First-principles data

Crystal  Symmetry  Method  Electron effective mass [m₀]
Ca₂PbSnO₆  C2/m  DFT-PBE  0.41